DFT results

PuCu₂ in Imma, No. 74 by r²SCAN => net moment 0.0 μB per atom
KGaSnTe₃ in Cmcm, No. 63 by r2SCAN+rVV10 => field gradient Vzz (K) 0.28 ×10²¹ V/m², field gradient's asymmetry (K) 0.42, quadrupole coupling size (K) 0.408 MHz, highest NQR line (K) 0.210 MHz, field gradient Vzz (Ga) -5.29 ×10²¹ V/m², field gradient's asymmetry (Ga) 0.49